Ti₅Mn₂Ga (I4/mmm, tetragonal) by r2SCAN -> number of 3d electrons per titanium atom in filled states 2.9, DOS-weighted average of E − EF over occupied Ti 3d states -1.66 eV, number of 3d electrons per manganese atom in filled states 6.0, DOS-weighted average of E − EF over occupied Mn 3d states -1.59 eV, number of 4s electrons per gallium atom in filled states 1.2, DOS-weighted average of E − EF over occupied Ga 4s states -6.87 eV
Hf3Mo2Pd (Cmmm) by r2SCAN -> number of 5d electrons per hafnium atom in filled states 2.9, DOS-weighted average of E − EF over occupied Hf 5d states -1.91 eV, number of 4d electrons per molybdenum atom in filled states 5.5, DOS-weighted average of E − EF over occupied Mo 4d states -1.47 eV, number of 4d electrons per palladium atom in filled states 9.1, DOS-weighted average of E − EF over occupied Pd 4d states -3.85 eV
La₂ZnSi (P2₁/m, monoclinic) by r2SCAN -> number of 3p electrons per silicon atom in filled states 3.2, DOS-weighted average of E − EF over occupied Si 3p states -1.90 eV
MnRh₅Pd₂ (I4/mmm, tetragonal) by r2SCAN -> number of 3d electrons per manganese atom in filled states 5.5, DOS-weighted average of E − EF over occupied Mn 3d states -2.94 eV, number of 4d electrons per rhodium atom in filled states 8.2, DOS-weighted average of E − EF over occupied Rh 4d states -2.76 eV, number of 4d electrons per palladium atom in filled states 9.2, DOS-weighted average of E − EF over occupied Pd 4d states -3.08 eV
D019 Ti3In (P63/mmc) by r2SCAN -> number of 3d electrons per titanium atom in filled states 2.9, DOS-weighted average of E − EF over occupied Ti 3d states -1.05 eV, number of 5s electrons per indium atom in filled states 1.2, DOS-weighted average of E − EF over occupied In 5s states -6.18 eV, number of 5p electrons per indium atom in filled states 2.7, DOS-weighted average of E − EF over occupied In 5p states -2.35 eV
MnPdS₄ (Imma, orthorhombic) by r2SCAN -> number of 3d electrons per manganese atom in filled states 5.2, band center ε_3d − E_VBM of occupied Mn states -3.50 eV, number of 4d electrons per palladium atom in filled states 8.5, band center ε_4d − E_VBM of occupied Pd states -4.21 eV, number of 3p electrons per sulfur atom in filled states 4.5, band center ε_3p − E_VBM of occupied S states -3.12 eV
RhPt2Zn (P4/mmm) by r2SCAN -> number of 4d electrons per rhodium atom in filled states 8.4, DOS-weighted average of E − EF over occupied Rh 4d states -2.37 eV, number of 5d electrons per platinum atom in filled states 9.0, DOS-weighted average of E − EF over occupied Pt 5d states -3.54 eV, number of 3d electrons per zinc atom in filled states 10, DOS-weighted average of E − EF over occupied Zn 3d states -7.22 eV
ZrTiSbAs (P-6m2) by r2SCAN -> number of 4d electrons per zirconium atom in filled states 3.2, DOS-weighted average of E − EF over occupied Zr 4d states -2.67 eV, number of 3d electrons per titanium atom in filled states 3.0, DOS-weighted average of E − EF over occupied Ti 3d states -2.17 eV, number of 5s electrons per antimony atom in filled states 1.6, DOS-weighted average of E − EF over occupied Sb 5s states -9.77 eV
Ca2CdTeO6 (P21/c) by r2SCAN -> number of 4d electrons per cadmium atom in filled states 9.9, band center ε_4d − E_VBM of occupied Cd states -6.24 eV, number of 5s electrons per tellurium atom in filled states 0.7, band center ε_5s − E_VBM of occupied Te states -9.10 eV, number of 5p electrons per tellurium atom in filled states 1.2, band center ε_5p − E_VBM of occupied Te states -4.89 eV
GeTaSe₄ (C2/m, monoclinic) by r2SCAN+rVV10 -> number of 4s electrons per germanium atom in filled states 1.6, DOS-weighted average of E − EF over occupied Ge 4s states -8.13 eV, number of 4p electrons per germanium atom in filled states 2.1, number of 5d electrons per tantalum atom in filled states 3.6, number of 4p electrons per selenium atom in filled states 4.4, DOS-weighted average of E − EF over occupied Se 4p states -2.99 eV
TlGeSbSe₃ (P2₁/m, monoclinic) by r2SCAN+rVV10 -> number of 5s electrons per antimony atom in filled states 1.9, band center ε_5s − E_VBM of occupied Sb states -8.29 eV, number of 5p electrons per antimony atom in filled states 2.4, number of 4p electrons per selenium atom in filled states 4.4, band center ε_4p − E_VBM of occupied Se states -2.84 eV
La2Pd3Zn6 (P-62m) by r2SCAN -> number of 3d electrons per zinc atom in filled states 10, DOS-weighted average of E − EF over occupied Zn 3d states -7.46 eV
LaPO₄ (I4₁/a, tetragonal) by r2SCAN -> number of 2p electrons per oxygen atom in filled states 4.9, band center ε_2p − E_VBM of occupied O states -2.53 eV
MgAg₇In₂Sn₂ (I4/mmm, tetragonal) by r2SCAN -> number of 4d electrons per silver atom in filled states 9.8, DOS-weighted average of E − EF over occupied Ag 4d states -5.06 eV, number of 5s electrons per indium atom in filled states 1.4, DOS-weighted average of E − EF over occupied In 5s states -5.40 eV, number of 5p electrons per indium atom in filled states 2.2, DOS-weighted average of E − EF over occupied In 5p states -3.40 eV
V₅CoRu₆ (Cmmm, orthorhombic) by r2SCAN -> number of 3d electrons per vanadium atom in filled states 3.8, DOS-weighted average of E − EF over occupied V 3d states -2.78 eV, number of 3d electrons per cobalt atom in filled states 7.6, DOS-weighted average of E − EF over occupied Co 3d states -2.86 eV, number of 4d electrons per ruthenium atom in filled states 7.3, DOS-weighted average of E − EF over occupied Ru 4d states -3.46 eV
Na₅Co₂S₅ (I4mm, tetragonal) by r2SCAN -> number of 3d electrons per cobalt atom in filled states 7.4, DOS-weighted average of E − EF over occupied Co 3d states -2.71 eV, number of 3p electrons per sulfur atom in filled states 5.1, DOS-weighted average of E − EF over occupied S 3p states -2.38 eV
Sr₅In₆ (P-6m2, hexagonal) by r2SCAN -> number of 5s electrons per indium atom in filled states 1.3, DOS-weighted average of E − EF over occupied In 5s states -5.19 eV, number of 5p electrons per indium atom in filled states 2.7, DOS-weighted average of E − EF over occupied In 5p states -1.90 eV
CsMnTe₂ (C2/m, monoclinic) by r2SCAN+rVV10 -> number of 5p electrons per tellurium atom in filled states 4.8, band center ε_5p − E_VBM of occupied Te states -2.36 eV
Gd₄Zr₃O₁₂ (P-1, triclinic) by r2SCAN -> number of 2p electrons per oxygen atom in filled states 4.9, band center ε_2p − E_VBM of occupied O states -1.94 eV
LaIr₂Al₃ (P6/mmm, hexagonal) by r2SCAN -> number of 5d electrons per lanthanum atom in filled states 2.3, DOS-weighted average of E − EF over occupied La 5d states -2.53 eV, number of 4f electrons per lanthanum atom in filled states 0.2, DOS-weighted average of E − EF over occupied La 4f states -2.22 eV, number of 5d electrons per iridium atom in filled states 8.1, DOS-weighted average of E − EF over occupied Ir 5d states -2.94 eV
Na₂InNpSe₄ (P2/m, monoclinic) by r2SCAN+rVV10 -> number of 5s electrons per indium atom in filled states 1.0, DOS-weighted average of E − EF over occupied In 5s states -6.55 eV, number of 5p electrons per indium atom in filled states 1.5, number of 6d electrons per neptunium atom in filled states 2.0, number of 5f electrons per neptunium atom in filled states 4.2, DOS-weighted average of E − EF over occupied Np 5f states -0.87 eV
NdWO4Cl (C2/m) by r2SCAN -> number of 3p electrons per chlorine atom in filled states 5.5, band center ε_3p − E_VBM of occupied Cl states -0.87 eV
HgBiAs (R3m, rhombohedral) by r2SCAN+rVV10 -> number of 5d electrons per mercury atom in filled states 10, DOS-weighted average of E − EF over occupied Hg 5d states -6.90 eV, number of 6s electrons per bismuth atom in filled states 1.9, DOS-weighted average of E − EF over occupied Bi 6s states -11.26 eV, number of 6p electrons per bismuth atom in filled states 2.9, DOS-weighted average of E − EF over occupied Bi 6p states -3.59 eV
TlCu3Te3 (R-3) by r2SCAN+rVV10 -> number of 6s electrons per thallium atom in filled states 1.8, DOS-weighted average of E − EF over occupied Tl 6s states -5.35 eV, number of 6p electrons per thallium atom in filled states 1.2, number of 3d electrons per copper atom in filled states 9.7, DOS-weighted average of E − EF over occupied Cu 3d states -2.77 eV, number of 5s electrons per tellurium atom in filled states 1.8
C₁₆H₁₄MnN₃O₄ (P-1, triclinic) by r2SCAN+rVV10 -> number of 2p electrons per nitrogen atom in filled states 3.5, band center ε_2p − E_VBM of occupied N states -5.46 eV, number of 1s electrons per hydrogen atom in filled states 0.7, band center ε_1s − E_VBM of occupied H states -6.16 eV, number of 3d electrons per manganese atom in filled states 5.8, band center ε_3d − E_VBM of occupied Mn states -1.77 eV
TaNiPd₂ (Pmmn, orthorhombic) by r2SCAN -> number of 5d electrons per tantalum atom in filled states 3.9, DOS-weighted average of E − EF over occupied Ta 5d states -3.16 eV, number of 3d electrons per nickel atom in filled states 8.9, DOS-weighted average of E − EF over occupied Ni 3d states -1.78 eV, number of 4d electrons per palladium atom in filled states 9.2, DOS-weighted average of E − EF over occupied Pd 4d states -3.87 eV
La₂AuGa₃ (Pmm2, orthorhombic) by r2SCAN -> number of 5d electrons per lanthanum atom in filled states 2.0, DOS-weighted average of E − EF over occupied La 5d states -2.02 eV, number of 4f electrons per lanthanum atom in filled states 0.1, DOS-weighted average of E − EF over occupied La 4f states -1.55 eV, number of 5d electrons per gold atom in filled states 9.5, DOS-weighted average of E − EF over occupied Au 5d states -5.01 eV
Tl₂Cd₃F₈ (C2/m, monoclinic) by r2SCAN -> number of 2p electrons per fluorine atom in filled states 5.7, band center ε_2p − E_VBM of occupied F states -2.63 eV
Zr₃InN (P-1, triclinic) by r2SCAN -> number of 4d electrons per zirconium atom in filled states 2.9, DOS-weighted average of E − EF over occupied Zr 4d states -2.01 eV, number of 5s electrons per indium atom in filled states 1.1, DOS-weighted average of E − EF over occupied In 5s states -6.05 eV, number of 5p electrons per indium atom in filled states 2.4, DOS-weighted average of E − EF over occupied In 5p states -2.52 eV
Ti3Mn3Ge2Si (P-62m) by r2SCAN -> number of 4p electrons per germanium atom in filled states 3.4, DOS-weighted average of E − EF over occupied Ge 4p states -3.31 eV, number of 3p electrons per silicon atom in filled states 3.4, DOS-weighted average of E − EF over occupied Si 3p states -3.77 eV
Sc₆CoAl₂ (P-62m, hexagonal) by r2SCAN -> number of 3d electrons per scandium atom in filled states 1.8, DOS-weighted average of E − EF over occupied Sc 3d states -1.24 eV, number of 3d electrons per cobalt atom in filled states 7.9, DOS-weighted average of E − EF over occupied Co 3d states -1.83 eV, number of 3p electrons per aluminum atom in filled states 2.7, DOS-weighted average of E − EF over occupied Al 3p states -1.76 eV
LaCuAu3 (Cmcm) by r2SCAN -> number of 5d electrons per lanthanum atom in filled states 2.1, DOS-weighted average of E − EF over occupied La 5d states -3.06 eV, number of 4f electrons per lanthanum atom in filled states 0.2, DOS-weighted average of E − EF over occupied La 4f states -2.50 eV, number of 3d electrons per copper atom in filled states 9.8, DOS-weighted average of E − EF over occupied Cu 3d states -2.64 eV